First-principles data

(101) (N2O)(SO2F2)2 surface (P1, No. 1) by r²SCAN+rVV10 -> specific surface energy 0.10 J m-2
C8H11Cl2N3O4 (P-1, No. 2) by r²SCAN+rVV10 -> 2p orbital population per N atom (occupied states) 3.9, N 2p-band center vs. VBM (occupied states) -5.01 eV, 3p orbital population per Cl atom (occupied states) 5.1, Cl 3p-band center vs. VBM (occupied states) -2.77 eV